Computed values

LAK predicts that Tl (Fm-3m) has a unit cell volume (4 atoms) of 140.8 Å³.

revTPSS gives orthorhombic PtSi (Pnma) a unit cell volume (Z = 4) of 118.5 Å³.

PBE+U predicts that orthorhombic Mn2PbNb2O9 (Cmc2_1) has a unit cell volume (56 atoms) of 759.9 Å³.

HSE06 predicts that L12 TaIr3 (Pm-3m) has a unit cell volume of 58.59 Å³ and a number of atoms in the cell of 4.

r²SCAN gives rhombohedral In4NPAs2 (R3m) a unit cell volume (hexagonal axes, Z = 3) of 585.3 Å³.

GFN1-xTB (tight binding) gives Ge3Si5 (Pmm2) a unit cell volume of 182.7 Å³ and a number of atoms in the cell of 8.

SevenNet-l3i5 (machine-learned potential) predicts that tetragonal CrPt2Ag (P4/mmm) has a unit cell volume of 62.45 Å³, a number of formula units Z of 1 and a volume per atom of 15.61 Å³.

rev-vdW-DF2 gives hexagonal Ga3B3N4As2 (P-6m2) a unit cell volume of 192.8 Å³, a number of formula units Z of 1 and a volume per atom of 16.07 Å³.

r²SCAN gives PbZn2Se2Te (P3m1) a unit cell volume of 350.5 Å³ and a number of formula units Z of 2.

PBEsol gives tetragonal MgSnTe2 (P4/mmm) a unit cell volume of 116.4 Å³ and a number of formula units Z of 1.

r²SCAN gives tetragonal VRe2Si2 (P4/mmm) a unit cell volume (Z = 2) of 133.0 Å³.

r²SCAN gives orthorhombic KLaRu2O6 (Imm2) a unit cell volume (20 atoms) of 243.1 Å³ and a volume per atom of 12.15 Å³.